r2SCAN+rVV10 run on Zn2TiTe4 (P4/mmm) finished: cell volume V (7 atoms) = 182.6 Å³
DFT-PBEsol run on VCoSi (F-43m) finished: cell volume (12 atoms) = 155.3 Å³
DFT-r2SCAN run on yttrium platinum silicide YPtSi (Imm2, orthorhombic) finished: volume of the conventional unit cell = 226.2 Å³, number of atoms in the cell = 12
SevenNet-l3i5 (machine-learned potential) run on rubidium niobium sulfide RbNbS3 (Amm2, orthorhombic) finished: volume of the unit cell (Z = 2) = 252.6 Å³
PET-MAD-S 1.6 (machine-learned potential) run on Zr3Ir2RhIn3 (P-62m) finished: conventional cell volume = 168.9 Å³, number of formula units Z = 1
DFT-HSE06 run on intermetallic BaAlAuGa2 (Imm2, orthorhombic) finished: conventional cell volume (Z = 2) = 226.6 Å³
DFT-r2SCAN run on Li4V2MoWO8 (P-1, triclinic) finished: unit-cell volume = 138.0 Å³, number of formula units Z = 1
r2SCAN+rVV10 run on calcium lutetium silver telluride CaLuAgTe3 (Pnma, orthorhombic) finished: unit-cell volume (24 atoms) = 685.2 Å³
DFT-r2SCAN run on SrCdGe (Pnma) finished: unit cell volume (Z = 4) = 307.4 Å³
DFT-PBEsol run on Pb8SeS3Te4 (R-3m, rhombohedral) finished: unit cell volume (hexagonal axes, 48 atoms) = 1424 Å³
DFT-r2SCAN run on intermetallic Y8RuAu2 (C2/m, monoclinic) finished: cell volume V (22 atoms) = 585.9 Å³
PET-MAD-S 1.6 (machine-learned potential) run on Mo2Ru2CP3 (P3m1, trigonal) finished: cell volume V = 105.0 Å³, number of atoms in the cell = 8, volume per atom = 13.12 Å³
r2SCAN+rVV10 run on thallium gold bromide TlAuBr3 (C2/m, monoclinic) finished: unit cell volume (Z = 4) = 624.8 Å³
DFT-PBEsol run on gold tin antimonide AuSnSb (F-43m, cubic) finished: volume of the conventional unit cell (12 atoms) = 304.7 Å³, volume per atom = 25.39 Å³
r2SCAN+rVV10 run on Ag(C4H6N2S)(NO3) (P21/c) finished: volume of the unit cell = 767.5 Å³, number of atoms in the cell = 72
r2SCAN+D3(BJ) run on magnesium yttrium nitride MgY3N (R-3c, rhombohedral) finished: volume of the unit cell (hexagonal axes, 30 atoms) = 685.4 Å³
r2SCANh run on anatase TiO2 (I41/amd, tetragonal) finished: conventional cell volume = 135.6 Å³, number of atoms in the cell = 12, volume per atom = 11.30 Å³
DFT-PBEsol run on calcium magnesium germanide CaMgGe (F-43m, cubic) finished: volume of the conventional unit cell (12 atoms) = 302.2 Å³
DFT-PBE run on niobium ruthenium cobalt germanide Nb3Ru2CoGe3 (Ima2, orthorhombic) finished: cell volume (36 atoms) = 549.7 Å³
MACE-MPA-0 (machine-learned potential) run on Sr3Ru2O5Br2 (I4/mmm) finished: unit cell volume = 424.2 Å³, number of atoms in the cell = 24, volume per atom = 17.67 Å³
HSEsol run on EuCdGeS4 (Ama2, orthorhombic) finished: volume of the unit cell = 659.1 Å³, number of formula units Z = 4
MACE-MPA-0 (machine-learned potential) run on MgTiO3 (I4/mcm) finished: cell volume (Z = 4) = 214.2 Å³
DFT-r2SCAN run on gadolinium vanadium ruthenium silicide GdV2Ru4Si2 (P4/nmm, tetragonal) finished: volume of the unit cell (18 atoms) = 274.3 Å³
DFT-r2SCAN run on Si (Ia-3, cubic) finished: cell volume (16 atoms) = 293.4 Å³, volume per atom = 18.34 Å³
HSE03 run on tantalum nickel boride TaNi2B4 (Immm, orthorhombic) finished: unit cell volume (14 atoms) = 119.6 Å³
SevenNet-0 (machine-learned potential) run on Na4CTe6O (P-62m, hexagonal) (remark: doubtful: it relaxed to a cell whose proportions differ from the given one's by over 8%) finished: unit cell volume = 349.5 Å³, number of atoms in the cell = 12
DFT-PBEsol run on scandium hafnium tantalum germanide ScHf6TaGe16 (C2, monoclinic) finished: unit cell volume (Z = 2) = 828.0 Å³
DFT-PBEsol run on lead zirconium oxide PbZrO3 (Pnma, orthorhombic) finished: unit-cell volume = 278.2 Å³, number of atoms in the cell = 20
r2SCAN+rVV10 run on hcp Rb (P63/mmc, hexagonal) finished: cell volume (2 atoms) = 185.2 Å³, volume per atom = 92.62 Å³
DFT-PBEsol run on rocksalt SrS finished: cell volume V (Z = 4) = 212.6 Å³
SevenNet-l3i5 (machine-learned potential) run on TeO2 (Fdd2, orthorhombic) finished: volume of the conventional unit cell = 398.8 Å³, number of atoms in the cell = 24
DFT-PBEsol run on Hf2Ge2TiO10 (R3m, rhombohedral) finished: unit cell volume (hexagonal axes) = 437.3 Å³, number of atoms in the cell = 45, volume per atom = 9.719 Å³